First-principles data

HSE06 run on amorphous Hf–Si–O (16.7 at.% Hf, 16.7 at.% Si and 66.7 at.% O), Fe incorporated on the Hf site (Fe_{Hf}), site-to-site average (remark: this method failed its lab check; a learned potential made the glass) finished: U_eff = E(q+1) + E(q−1) − 2E(q) at q = -1 = 2.37 eV, U_eff = E(q+1) + E(q−1) − 2E(q) at q = -2 = 2.13 eV
HSE06 run on amorphous Te–O (33.3 at.% Te and 66.7 at.% O), electrons trapped by the film itself, site-to-site average (remark: this method failed its lab check; a learned potential made the glass) finished: U_eff = E(q+1) + E(q−1) − 2E(q) at q = -1 = -1.01 eV
HSE06 run on amorphous Ta–O (28.6 at.% Ta and 71.4 at.% O), Ni interstitial (Ni_{i}), site-to-site average (remark: this method failed its lab check; a learned potential made the glass) finished: U_eff = E(q+1) + E(q−1) − 2E(q) at q = +2 = 2.41 eV, U_eff = E(q+1) + E(q−1) − 2E(q) at q = +1 = 1.27 eV
HSE06 run on amorphous La–Al–O (20 at.% La, 20 at.% Al and 60 at.% O), C interstitial (C_{i}), site-to-site average (remark: this method failed its lab check; a learned potential made the glass) finished: U_eff = E(q+1) + E(q−1) − 2E(q) at q = +3 = -1.49 eV, U_eff = E(q+1) + E(q−1) − 2E(q) at q = +2 = 1.75 eV, U_eff = E(q+1) + E(q−1) − 2E(q) at q = +1 = 0.08 eV, U_eff = E(q+1) + E(q−1) − 2E(q) at q = 0 = -0.18 eV, U_eff = E(q+1) + E(q−1) − 2E(q) at q = -1 = 0.56 eV, U_eff = E(q+1) + E(q−1) − 2E(q) at q = -2 = -0.03 eV
HSE06 run on amorphous ZrO2, Ge on Zr's site, mean over sites (remark: this method failed its lab check; a learned potential made the glass) finished: U_eff = E(q+1) + E(q−1) − 2E(q) at q = -1 = -1.58 eV
HSE06 run on amorphous Al–Hf–O (25 at.% Al, 12.5 at.% Hf and 62.5 at.% O), C interstitial (C_{i}), site-to-site average (remark: this method failed its lab check; a learned potential made the glass) finished: U_eff = E(q+1) + E(q−1) − 2E(q) at q = +3 = -1.61 eV, U_eff = E(q+1) + E(q−1) − 2E(q) at q = +2 = 2.07 eV, U_eff = E(q+1) + E(q−1) − 2E(q) at q = +1 = -0.18 eV, U_eff = E(q+1) + E(q−1) − 2E(q) at q = 0 = 0.13 eV, U_eff = E(q+1) + E(q−1) − 2E(q) at q = -1 = 0.03 eV, U_eff = E(q+1) + E(q−1) − 2E(q) at q = -2 = 0.95 eV
HSE06 run on amorphous Ga–O (40 at.% Ga and 60 at.% O), Cl interstitial (Cl_{i}), site-to-site average (remark: this method failed its lab check; a learned potential made the glass) finished: U_eff = E(q+1) + E(q−1) − 2E(q) at q = 0 = -0.75 eV
HSE06 run on amorphous HfO2, W on Hf's site, mean over sites (remark: this method failed its lab check; a learned potential made the glass) finished: U_eff = E(q+1) + E(q−1) − 2E(q) at q = +1 = 0.68 eV, U_eff = E(q+1) + E(q−1) − 2E(q) at q = 0 = 0.86 eV
HSE06 run on amorphous La2Si2O7, interstitial C, mean over sites (remark: this method failed its lab check; a learned potential made the glass) finished: U_eff = E(q+1) + E(q−1) − 2E(q) at q = -3 = -0.63 eV